With MS0, we obtain for CeFeGa₂ (No. 63) (remark: doubtful: it relaxed to a cell whose proportions differ from the given one's by over 8%) a N(E) within ~0.2 eV of EF of 0.880 states/eV per atom.

Calculations on a (100) slab of MgPt₂Al (No. 139) (8.2 Å thick film) with PBEsol yield a N(E) within ~0.2 eV of EF of 0.384 states/eV per atom.

With r2SCAN, we obtain for TaWN2 (Pmn21) a N(E) within ~0.2 eV of EF of 0.473 states/eV per atom.

With GAM, we obtain for NbCo₃Ge₂ (No. 123) a N(E) within ~0.2 eV of EF of 0.645 states/eV per atom, an electron spin polarization in an energy window around EF of 20.83 % and a largest local magnetic moment (spin contribution) of 0.612 μB.

With LDA (VWN), we obtain for AgCuZn₄ (No. 12) a N(E) within ~0.2 eV of EF of 0.211 states/eV per atom.

With r2SCAN, we obtain for TaMo (C2/m) a N(E) within ~0.2 eV of EF of 0.622 states/eV per atom, a Drude plasma energy ħω_p averaged over directions of 6.256 eV and a mean ρ0 × λ over crystal directions of 8.729 10⁻¹⁶ Ω m².

With HSEsol, we obtain for ThSi2-type BaGe2 (I41/amd) a N(E) within ~0.2 eV of EF of 0.252 states/eV per atom.

With LDA, we obtain for TaCu₅Al₄ (No. 123) a N(E) within ~0.2 eV of EF of 0.236 states/eV per atom.

Calculations on a (110) slab of Nb₄N₅ (No. 87) (9.7 Å thick film) with HSE06 yield a N(E) within ~0.2 eV of EF of 0.157 states/eV per atom.

Calculations on W5Al2CN2 (R-3m) with HSE06 yield a N(E) within ~0.2 eV of EF of 0.470 states/eV per atom.

With vdW-DF2, we obtain for CoSn₂ (No. 140) a N(E) within ~0.2 eV of EF of 0.712 states/eV per atom.

Calculations on the (11-20) surface of AuCrTe2 (R-3m) (5.9 Å film) with r2SCAN yield a N(E) within ~0.2 eV of EF of 0.291 states/eV per atom, an electron spin polarization in an energy window around EF of 91.99 % and a largest local magnetic moment (spin contribution) of 3.582 μB.

Calculations on a (110) film of LaSb (about 15 Å thick, with Gd for the outermost La) with PBEsol yield a N(E) within ~0.2 eV of EF of 1.378 states/eV per atom, an electron spin polarization in an energy window around EF of -69.70 % and a largest local magnetic moment (spin contribution) of 7.108 μB.

With PBEsol, we obtain for PdS (No. 194) (under biaxial strain of -2% in the (0001) plane) a N(E) within ~0.2 eV of EF of 0.485 states/eV per atom, a ΔE vs. the undeformed cell of 6.269 meV/atom and a mean in-plane stress σ∥ (positive = tensile) of -3.141 GPa.

Calculations on a (100) slab of GdPdSb₂ (No. 129) (8.8 Å thick film) with PBEsol yield a N(E) within ~0.2 eV of EF of 0.826 states/eV per atom, an electron spin polarization in an energy window around EF of -17.61 % and a largest local magnetic moment (spin contribution) of 6.946 μB.

With LDA, we obtain for MnNb (No. 221) a N(E) within ~0.2 eV of EF of 0.366 states/eV per atom, a Fermi-surface average of vF of 5.960 10⁵ m/s, a G_VRH of 93.56 GPa, a Young's modulus (Voigt–Reuss–Hill average) of 250.2 GPa, an elastic stiffness c11 of 477.2 GPa and an elastic stiffness c12 of 146.0 GPa.